- Ba2Sc2O5 (P4/mmm): r2SCAN unit-cell volume (9 atoms) 141.2 Å³
- GaAl5P6 (P-4m2): r²SCAN-L unit-cell volume (Z = 1) 243.8 Å³
- BaSrZr2O6 (Pmm2): rigid-ion Morse (force field) (remark: doubtful) unit-cell volume (10 atoms) 145.8 Å³
- Ag4Cu3 (I4/mmm): r2SCAN unit-cell volume 207.6 Å³, number of atoms in the cell 14
- KNaPo2 (P63/mmc): r²SCAN+rVV10 unit-cell volume 316.2 Å³, number of formula units Z 2, volume per atom 39.53 Å³
- L10 VRh: PBEsol unit-cell volume (Z = 1) 26.37 Å³, volume per atom 13.18 Å³
- K4Li2TiGe4O13 (P4nc): r2SCAN unit-cell volume (48 atoms) 693.6 Å³
- cubic perovskite BaMoO3 (Pm-3m): r2SCAN unit-cell volume 66.65 Å³, number of atoms in the cell 5